Simulation summary

DFT (LDA) gives CuPt-ordered InGaP2 (space group R3m) a volume of the conventional unit cell (hexagonal axes) of 267.3 Å³, a number of atoms in the cell of 12 and a volume per atom of 22.28 Å³. DFT (LDA) predicts that GaSr$_3$ (space group Fm$\bar{3}$m) has a volume of the conventional unit cell of 541.5 Å³ and a number of atoms in the cell of 16. PET-OMat-S (machine-learned potential) gives Mo$_2$ZrC (space group P6$_3$/mmc) a volume of the conventional unit cell (Z = 2) of 121.3 Å³. DFT-r2SCAN gives BaAu3Ge (space group P4/nmm) a volume of the conventional unit cell of 234.3 Å³, a number of atoms in the cell of 10 and a volume per atom of 23.43 Å³. DFT-PBEsol gives Au$_7$Mo (space group P$\bar{6}$m2) a volume of the conventional unit cell of 134.5 Å³, a number of formula units Z of 1 and a volume per atom of 16.82 Å³. DFT-PBEsol gives Be$_2$STe (space group Pmc2$_1$) a volume of the conventional unit cell of 143.5 Å³ and a number of formula units Z of 2. DFT-PBEsol gives ZrSnICl$_5$ (space group P1) a volume of the conventional unit cell of 240.1 Å³ and a number of atoms in the cell of 8. DFT-PBEsol gives HfSc$_2$N$_2$ (space group R$\bar{3}$m) a volume of the conventional unit cell (hexagonal axes, 15 atoms) of 208.1 Å³.